Calculated properties

| formula | space group | case | theory | result |
|---|---|---|---|---|
| LaSc2Ga2 | I4/mmm | (100) surface, 4.4 Å film | r2SCAN+SOC | work function 2.8 eV |
| RbPbPSe4 | P21/m | - | r2SCAN+rVV10 | mean Bader charge (Rb) 0.82 e; mean Bader charge (Pb) 1.04 e; mean Bader charge (P) 0.55 e; mean Bader charge (Se) -0.60 e |